amorphous TiO₂-Al₂O₃-Nb₂O₅ (22.5 mol% Al₂O₃ and 22.5 mol% Nb₂O₅, balance TiO₂)
functional: r2SCAN
remark: a learned potential made the glass
εs: 20.147

amorphous P₂O₅-doped SiO₂ (4.2 mol% P₂O₅)
functional: r2SCAN
remark: a learned potential made the glass
εs: 3.800